Simulation summary

Hf$_{2}$GeSiTe$_{2}$ in P$\bar{4}$m2, No. 115 | PET-MAD-S 1.6 (machine-learned potential) (remark: doubtful: it relaxed to a cell whose proportions differ from the given one's by over 8%) | unit cell volume 138.3 Å³ | number of atoms in the cell 6
Ag$_{3}$ScGeO$_{5}$ in P2$_{1}$/c, No. 14 | DFT (r2SCAN) | conventional cell volume 536.4 Å³ | number of atoms in the cell 40
MgTiO$_{3}$ in Cmcm, No. 63 | DFT (r2SCAN) | cell volume V 193.0 Å³ | number of formula units Z 4
TaMo2VSi4 in Pmm2 | DFT (PBEsol) | volume of the unit cell 114.8 Å³ | number of formula units Z 1
Sr$_{2}$CaO$_{3}$ in P$\bar{3}$m1, No. 164 | rSCAN | unit cell volume (Z = 1) 96.04 Å³ | volume per atom 16.01 Å³
HfTeF$_{2}$ in R3m, No. 160 | hybrid DFT (HSE06) | unit-cell volume (hexagonal axes, 12 atoms) 195.4 Å³
Ti2WCo3AlGe2 in Pm | PET-OMat-S (machine-learned potential) | unit-cell volume (9 atoms) 123.6 Å³
BN in P6$_{3}$/mmc, No. 194 | DFT (PBEsol) | conventional cell volume (4 atoms) 21.39 Å³ | volume per atom 5.348 Å³
AlB$_{5}$N$_{6}$ in R32, No. 155 | PBE+D3(BJ) | unit-cell volume (hexagonal axes, 36 atoms) 343.4 Å³ | volume per atom 9.539 Å³
MgSnN$_{2}$ in P3m1, No. 156 | rMS-RPBEl | volume of the conventional unit cell (Z = 1) 57.83 Å³
Ti$_{2}$VO$_{4}$ in Cc, No. 9 | hybrid DFT (HSE06) | cell volume 320.3 Å³ | number of atoms in the cell 28 | volume per atom 11.44 Å³
Rb$_{6}$Mn$_{3}$Br$_{14}$ in P3, No. 143 | r2SCAN+U+rVV10 | unit cell volume (23 atoms) 831.2 Å³